Simulation summary

[r²SCAN+rVV10] cubic CdS (100)/ZnGa2O4 (100) interface, coincidence cell 2: ideal work of separation = 2.01 J m-2, smallest cross-interface atomic separation = 2.26 angstrom, interface dipole Δ = 0.325 eV
[mBJ] FrOsF6 [R-3m, no. 166]: net magnetization = 0.4 μ_B/atom
[r²SCAN+rVV10] Ba2AlPaS6 [Fm-3m, no. 225]: ΔE_hull = 24 meV/atom, E_coh = 5.34 eV/atom, ρ_calc = 4.91 g/cm3, formation energy per atom including spin-orbit coupling = -2.000 eV/atom
[r2SCAN] Pt9Sn2Ge [P4/mmm, no. 123]: reflectivity at 450 nm = 61 %, reflectivity at 550 nm = 63 %, reflectivity at 633 nm = 59 %, reflectivity at 650 nm = 58 %
[r²SCAN+rVV10] C17H12Cl2N2O2Pb [P-1, no. 2]: atomic volume = 11 A^3/atom
[r²SCAN+rVV10] Y3CoTe [P2_1/m, no. 11]: DOS(EF) (with SOC) = 0.53 per eV per atom
[r2SCAN] CaAl2F8 [C2/c]: conduction-band effective mass = 0.59 m0
[r2SCAN] Na2CdThS4 [P2/m, no. 10]: r2SCAN band gap before spin-orbit correction = 2.48 eV